Ni6Be3Si (space group P4/mmm, no. 123), temperature: 700
functional: PET-MAD, anharmonic (SCPH) (on a structure that the potential relaxed and DFT didn't)
vibrational entropy at 700 K by SCPH in a learned potential: 403 J/(mol K)
temperature from which it is stable by SCPH in a learned potential: 0.0 K